Simulation summary

* cubic Cr2Ni in Fd-3m, same cell size and shape as Cr2Ir: PET-OMat-S (machine-learned potential) min. optical phonon freq. at Γ (imag. as negative) 108.8 cm⁻¹
* orthorhombic PbBiO2Cl in Cmcm: GGA-PBEsol min. optical phonon freq. at Γ (imag. as negative) 68.63 cm⁻¹, average κ_L at 300 K 2.635 W/(m K)